Computed values

rhombohedral magnesium germanium nitride [R3m]
functional: LDA
volume of the conventional unit cell (hexagonal axes): 140.2 Å³
number of formula units Z: 3
volume per atom: 11.69 Å³

TaNbMo2 [P4/mmm]
functional: r²SCAN
volume of the conventional unit cell (4 atoms): 66.60 Å³

tetragonal MgCd3S4 [P-4m2]
functional: HSE06
volume of the conventional unit cell: 198.6 Å³
number of formula units Z: 1

orthorhombic Nb3W2 [Fmmm]
functional: r²SCAN
volume of the conventional unit cell: 340.9 Å³
number of atoms in the cell: 20

L12 trinickel silicide
functional: HSE06
volume of the conventional unit cell: 41.47 Å³
number of formula units Z: 1

tetragonal TiNbRuAl5 [P4/mmm]
functional: r2SCAN+rVV10
volume of the conventional unit cell: 121.8 Å³
number of formula units Z: 1

cubic germanium monosulfide [Fm-3m]
functional: revPBE
volume of the conventional unit cell (Z = 4): 168.1 Å³

CaCr2O4 [Fd-3m]
functional: PBEsol
volume of the conventional unit cell (56 atoms): 646.6 Å³

orthorhombic NbVO4 [Pmc21]
functional: r²SCAN
volume of the conventional unit cell (Z = 2): 146.4 Å³
volume per atom: 12.20 Å³

triclinic RhGeSi2As3 [P1]
functional: r2SCAN+rVV10
volume of the conventional unit cell: 131.7 Å³
number of formula units Z: 1

trigonal Li2HfN2 [P-3m1]
functional: HSE06
volume of the conventional unit cell (Z = 1): 49.30 Å³
volume per atom: 9.860 Å³

tetragonal CaYZn [I4mm]
functional: r2SCAN+SOC
volume of the conventional unit cell (Z = 2): 169.3 Å³

orthorhombic ordered In0.5Ga0.5N [Pmn21]
functional: PET-OMat-S (machine-learned potential)
volume of the conventional unit cell: 110.3 Å³
number of atoms in the cell: 8
volume per atom: 13.79 Å³

tetragonal LuAlH5F [I4mm]
functional: r²SCAN
volume of the conventional unit cell (Z = 2): 215.2 Å³
volume per atom: 13.45 Å³

rhombohedral neodymium carbodiimide [R-3c]
functional: r²SCAN
volume of the conventional unit cell (hexagonal axes, 66 atoms): 1209 Å³

C15H15N3O2 [P-1]
functional: r2SCAN+rVV10
volume of the conventional unit cell: 625.1 Å³
number of atoms in the cell: 70